crystal  system  theory  M_tot (q = +3) [μ_B]  M_tot (q = +2) [μ_B]  M_tot (q = -1) [μ_B]  M_tot (q = -3) [μ_B]
baddeleyite-type hafnia  defect pair of a Sr dopant on a Hf site and a N dopant on an O site (SrHf–NO)  HSE06  0  1  0  0